crystal & method & result \\
\hline
TaAs(101) on top of Fe₃Al₂Si₃(001) & r²SCAN+rVV10 & shortest interatomic distance across the interface 2.24 Å; potential step due to the interface dipole 0.13 eV \\
TiH₂(101) on top of AlN(0001)A, lattice match 2 & r²SCAN+rVV10 & shortest interatomic distance across the interface 1.74 Å; potential step due to the interface dipole -0.190 eV \\
P63/mmc YSF(0001) on P42/mmc PtS(100) & r²SCAN+rVV10 & shortest interatomic distance across the interface 2.06 Å \\
IrO₂(100) on top of AlInP₂(100) [zincblende (110)], lattice match 2 & r²SCAN+rVV10 & shortest interatomic distance across the interface 1.73 Å; potential step due to the interface dipole 0.925 eV \\
LaS(100) on top of AgLaOS(102) & r²SCAN+rVV10 & shortest interatomic distance across the interface 2.39 Å; potential step due to the interface dipole -0.733 eV \\
TmTl(110) on top of Bi₂O₂Se(101) & r²SCAN+rVV10 & shortest interatomic distance across the interface 2.00 Å \\
Cmcm ZrSi2(021) on R-3m BaTiF6(11-20), fit 3 & r²SCAN+rVV10 & shortest interatomic distance across the interface 1.78 Å; potential step due to the interface dipole 0.246 eV \\
I4/mcm Hf2Ge(101) on Cmc21 Rb2S3(100) & r²SCAN+rVV10 & shortest interatomic distance across the interface 2.36 Å; potential step due to the interface dipole -0.658 eV \\
TiN(100) on top of Ba₂ZrO₄(001) & r²SCAN+rVV10 & shortest interatomic distance across the interface 2.21 Å; potential step due to the interface dipole 2.39 eV \\
Ti₂InN(0001) on top of Sr₂Sn(001) & r²SCAN+rVV10 & shortest interatomic distance across the interface 2.84 Å; potential step due to the interface dipole 2.17 eV \\
ScPt(111) on top of CaMg₂Sb₂(0001) & r²SCAN+rVV10 & shortest interatomic distance across the interface 2.83 Å; potential step due to the interface dipole 0.50 eV \\
Y₂C₃(100) on top of KNiF₃(100) & r²SCAN+rVV10 & shortest interatomic distance across the interface 2.25 Å; potential step due to the interface dipole -0.79 eV \\
HfN(100) on top of cubic ZnS(110) & r²SCAN+rVV10 & shortest interatomic distance across the interface 2.52 Å; potential step due to the interface dipole -2.43 eV \\
Pt₃Ge₂(001) on top of SrCuAs(0001) & r²SCAN+rVV10 & shortest interatomic distance across the interface 2.50 Å; potential step due to the interface dipole 2.67 eV \\
Pd₃Te₂(010) on top of ZnSiAs₂(100) & r²SCAN+rVV10 & shortest interatomic distance across the interface 2.31 Å; potential step due to the interface dipole 0.10 eV \\
TiW(110) [bcc (110)] on top of HgCdO₂(100) & r²SCAN+rVV10 & shortest interatomic distance across the interface 1.81 Å; potential step due to the interface dipole -0.02 eV \\